Simulation summary

1. Li2TlPuO6 in R3, rhombohedral: r2SCAN energy above hull 65 meV/atom, cohesive energy 4.47 eV/atom, density 7.74 g/cm³, formation energy with spin-orbit coupling -1.972 eV/atom
2. Cs3CmSb2O6 in P-3m1, trigonal: r2SCAN energy above hull 0.0 meV/atom, cohesive energy 4.40 eV/atom, density 5.94 g/cm³, net moment 0.00 μB per formula unit, formation energy with spin-orbit coupling -2.057 eV/atom